Ce₂NiGa₁₀ (space group I4/mmm), (101) face, outermost layer Ga, subsurface Ga, Ga, Ga and Ce; r²SCAN; tensile surface stress averaged over directions 2.0 N/m
Ni₃Cu (space group P4/mmm), (100) face, outermost layer a half-occupied layer of Ni, subsurface NiCu; r²SCAN; tensile surface stress averaged over directions 2.0 N/m
Ba₃In₄Sn₄ (space group Immm), (121) face, outermost layer In, subsurface Sn; r²SCAN; tensile surface stress averaged over directions 1.0 N/m
antiperovskite Sr₃PbO (space group Pm3̄m), (111) face, outermost layer a half-occupied layer of O, subsurface Sr₃Pb; r2SCAN+rVV10; tensile surface stress averaged over directions -0.4 N/m
Pt₅Al₃ (space group Pbam), (041) face, outermost layer Pt₂Al, subsurface PtAl; r²SCAN; tensile surface stress averaged over directions 3.8 N/m
Ca₃PdAg₂ (space group P4/mmm), (101) face, outermost layer CaAg, subsurface CaPd; r²SCAN; tensile surface stress averaged over directions -0.1 N/m
BiTiSbO₆ (space group P3̄1c), (101̄2) face, outermost layer 2 O, subsurface 2 O and TiSb; r²SCAN; tensile surface stress averaged over directions 0.2 N/m
EuAl₂Ge₂ (space group P3̄m1), (101̄1) face, outermost layer Al, subsurface Ge; r²SCAN; tensile surface stress averaged over directions 0.0 N/m
Ni₂Ge (space group P6₃/mmc), (0001) face, outermost layer a half-occupied layer of Ni, subsurface NiGe; r²SCAN; tensile surface stress averaged over directions 2.3 N/m
SrSi2 (space group P4332), (110) surface, ending in half a plane of Sr over SrSi2; r²SCAN; tensile surface stress averaged over directions 1.4 N/m
LaVGe₃ (space group P6₃/mmc), (0001) face, outermost layer a half-occupied layer of V, subsurface LaGe₃; r²SCAN; tensile surface stress averaged over directions 0.0 N/m
Nb₆SbTe (space group Pm3̄), (111) face, outermost layer a half-occupied layer of Sb, subsurface 3 Nb; r²SCAN; tensile surface stress averaged over directions 1.4 N/m
SrS2 (space group I4/mcm), (112) surface, ending in half a plane of Sr2S2 over S; r²SCAN; tensile surface stress averaged over directions 0.9 N/m
Ba₃LaPt₂O₉ (space group C2/c), (110) face, outermost layer BaO (out of BaPtO), subsurface Ba (out of BaPt), O, 2 O, Pt (out of BaPt), Pt (out of BaPtO) and 2 O; r²SCAN; tensile surface stress averaged over directions 0.9 N/m
A15 Ta₃Sn, (100) face, outermost layer a half-occupied layer of Ta, subsurface Ta₂Sn; r²SCAN; tensile surface stress averaged over directions 2.8 N/m
YIrO₄ (space group P2₁/c), (001) face, outermost layer O, subsurface Y; r²SCAN; tensile surface stress averaged over directions 0.9 N/m
Li₆Nb₂O₇ (space group P1̄), (212) face, outermost layer Li, subsurface LiNbO; r²SCAN; tensile surface stress averaged over directions 1.5 N/m
Ni₂Pt₇ (space group P3̄1m), (101̄1) face, outermost layer NiPt₂, subsurface 3 Pt; r²SCAN; tensile surface stress averaged over directions 2.1 N/m
Ag₂CdSiO₄ (space group I4̄), (110) face, outermost layer a half-occupied layer of AgCd, subsurface O; r²SCAN; tensile surface stress averaged over directions 1.1 N/m
IrGe₂ (space group C2/m), (201̄) face, outermost layer Ge, subsurface Ge and Ir; r²SCAN; tensile surface stress averaged over directions 1.3 N/m
Y2AgSe (space group Cmcm), (001) surface, ending in Y2AgSe over Y2AgSe; r²SCAN; tensile surface stress averaged over directions 1.2 N/m
BaIn₂As₂ (space group P2/m), (210) face, outermost layer In, subsurface 2 In; r2SCAN+rVV10; tensile surface stress averaged over directions 0.1 N/m
Ni₇PtSi₈ (space group P1̄), (001) face, outermost layer Ni₃PtSi₄, subsurface Ni₄Si₄; r²SCAN; tensile surface stress averaged over directions 0.2 N/m
Y2Zn3Ge (space group Fmmm), (111) surface, ending in ZnGe over 2 Y; r²SCAN; tensile surface stress averaged over directions 0.7 N/m
C49 TiGe₂, (010) face, outermost layer Ge, subsurface Ti; r²SCAN; tensile surface stress averaged over directions 1.9 N/m
SrHg₂ (space group Imma), (011) face, outermost layer Hg, subsurface Sr; r²SCAN; tensile surface stress averaged over directions 0.4 N/m
CaZn2N2 (space group P-3m1), (0001) surface, ending in Zn over N; r²SCAN; tensile surface stress averaged over directions 3.0 N/m
V₆PtGa (space group Pm3̄), (110) face, outermost layer a half-occupied layer of V, subsurface 2 V and PtGa; r²SCAN; tensile surface stress averaged over directions 0.4 N/m
VNiGe (space group Pnma), (210) face, outermost layer Ge, subsurface V; r²SCAN; tensile surface stress averaged over directions 2.0 N/m
NbFe₄Ru (space group F4̄3m), (100) face, outermost layer a half-occupied layer of Ru, subsurface 2 Fe; r²SCAN; tensile surface stress averaged over directions 1.5 N/m
ErIrSn (space group P6̄2m), (101̄0) face, outermost layer Er, subsurface Ir; r²SCAN; tensile surface stress averaged over directions 1.7 N/m
omeiite (OsAs2) (space group Pnnm), (101) surface, ending in As over Os; r²SCAN; tensile surface stress averaged over directions 0.4 N/m